At the GGA-PBEsol level, Al$_5$PSb$_4$ (I$\bar{4}$) shows a cell volume of 545.1 Å³ and a number of atoms in the cell of 20.

According to PET-OMat-S (machine-learned potential), the cesium lead bromide Cs$_2$PbBr$_4$ (C2/m) has a cell volume of 594.1 Å³ and a number of atoms in the cell of 14.

According to GGA-PBEsol, the tin germanide SnGe$_3$ (Imm2) has a cell volume (16 atoms) of 410.0 Å³.

At the MACE-MPA-0 (machine-learned potential) level, CdZn4STe4 (I-4) shows a cell volume of 577.1 Å³, a number of atoms in the cell of 20 and a volume per atom of 28.86 Å³.

At the Stillinger-Weber (force field) level, ZnTe (zinc telluride) (P4$_2$/mnm) shows a cell volume of 250.6 Å³ and a number of formula units Z of 4.

At the r²SCAN+rVV10 level, the tungsten rhodium arsenide WRh$_3$As$_5$ (C2/m) shows a cell volume (36 atoms) of 614.5 Å³ and a volume per atom of 17.07 Å³.

According to r²SCAN+rVV10, the magnesium scandium tantalum oxide Mg$_2$ScTaO$_6$ (R32) has a cell volume (hexagonal axes) of 663.6 Å³ and a number of atoms in the cell of 60.

At the RPBE level, cesium silver bismuth chloride double perovskite shows a cell volume (40 atoms) of 1433 Å³.

According to r²SCAN+rVV10, RbMg2HTe2 (P4/mmm) has a cell volume of 157.3 Å³, a number of formula units Z of 1 and a volume per atom of 26.21 Å³.

At the PBE0 level, zircon-type neodymium vanadate shows a cell volume (Z = 4) of 347.3 Å³.

According to rev-vdW-DF2, Ag1 Au1 B2 C2 (P-3m1, #164) has a cell volume of 67.33 Å³ and a number of atoms in the cell of 6.

According to HSE, the calcium tin selenide Ca$_3$SnSe$_4$ (Pm$\bar{3}$m) has a cell volume of 212.6 Å³ and a number of formula units Z of 1.

According to GGA-PBE, perovskite TiYO$_3$ has a cell volume (Z = 4) of 233.6 Å³ and a volume per atom of 11.68 Å³.

At the r²SCAN+rVV10 level, the yttrium silver telluride YAgTe$_2$ (P$\bar{4}$2$_1$m) shows a cell volume of 234.5 Å³ and a number of formula units Z of 2.

According to r²SCAN, the lanthanum chromium hafnium nitride La$_{11}$Cr$_4$HfN$_{20}$ (P4) has a cell volume (36 atoms) of 536.8 Å³.

According to GGA-PBEsol, B2 TlLi has a cell volume of 40.02 Å³ and a number of atoms in the cell of 2.